Computed values

Crystal	Functional	Electron-phonon mass enhancement parameter λ
B2 YAg	linear response in r2SCAN	0.35